DFT results

| Crystal | Symmetry | Functional | Result |
|---|---|---|---|
| Hf₃ZrSe₃STe₄ | Cm, #8 | PBE+D3(BJ) | unit-cell volume 632.9 Å³; number of atoms in the cell 24 |
| CdHgSeTe | R3m, #160 | PBEsol+D3(BJ) | unit-cell volume (hexagonal axes) 363.6 Å³; number of atoms in the cell 12; volume per atom 30.30 Å³ |
| NaGaSe2 | I4/mcm | r2SCAN+rVV10 | unit-cell volume 361.6 Å³; number of atoms in the cell 16 |
| La₃Ag₂N | Cmmm, #65 | r²SCAN | unit-cell volume (12 atoms) 292.9 Å³ |
| Pd₈AuSn₆ | R3̄, #148 | PET-OMat-S (machine-learned potential) | unit-cell volume (hexagonal axes) 896.5 Å³; number of formula units Z 3 |
| In₂AsSb | P4̄m2, #115 | vdW-DF | unit-cell volume 115.2 Å³; number of formula units Z 1 |
| SnGeSi8 | R3m | GGA-PBEsol | unit-cell volume (hexagonal axes) 648.3 Å³; number of formula units Z 3; volume per atom 21.61 Å³ |
| cubic BaTiO₃ | Pm3̄m, #221 | GGA-PBE | unit-cell volume (5 atoms) 64.83 Å³; volume per atom 12.97 Å³ |
| Ir | R-3m | r²SCAN | unit-cell volume (hexagonal axes) 88.92 Å³; number of atoms in the cell 6 |
| Ge3SnO8 | Pmmm | PET-OMat-S (machine-learned potential) | unit-cell volume 126.2 Å³; number of formula units Z 1 |
| MgBe₂Te₃ | Cc, #9 | r²SCAN | unit-cell volume (24 atoms) 624.1 Å³ |
| nevskite (BiSe) | - | DFT-LDA | unit-cell volume (12 atoms) 339.4 Å³ |
| ZrRuN₂ | P3̄m1, #164 | GGA-PBEsol | unit-cell volume 43.06 Å³; number of formula units Z 1; volume per atom 10.76 Å³ |
| GaP | Pa-3 | GGA-PBE | unit-cell volume 312.4 Å³; number of atoms in the cell 16 |
| CsAuBr2I | I4/mmm | PET-OMAD-S (machine-learned potential) | unit-cell volume (Z = 4) 700.9 Å³ |
| SrNbVO₆ | C2, #5 | r²SCAN | unit-cell volume (36 atoms) 533.9 Å³; volume per atom 14.83 Å³ |